crystal  space group  functional  result
InCuCo₂MnSi  P3m1  DFT (r2SCAN)  ρ 7.87 g/cm³; E_compound − E_competing phases 51 meV per atom; cohesive energy (E_coh) 4.24 eV atom⁻¹; density of states at the Fermi energy 0.31 per eV per atom
Ti₃ScO₆  C2  r2SCAN+U  ρ 4.11 g/cm³; E_compound − E_competing phases 16 meV per atom